DFT results

Crystal & Space group & Functional & Result \\
\hline
Ba₂HgAs₂ & Cmc2₁ & DFT-r2SCAN & volume of the unit cell 657.2 Å³; number of atoms in the cell 20 \\
tantalum monoboride & Fm3̄m & RPBE & volume of the unit cell (8 atoms) 98.72 Å³ \\
CaGa₂Se₂Te₂ & Cccm & DFT-r2SCAN & volume of the unit cell (28 atoms) 808.8 Å³; volume per atom 28.89 Å³ \\
ZnMn₂WO₆ & R3 & r²SCAN+U+rVV10 & volume of the unit cell (hexagonal axes, Z = 3) 333.0 Å³ \\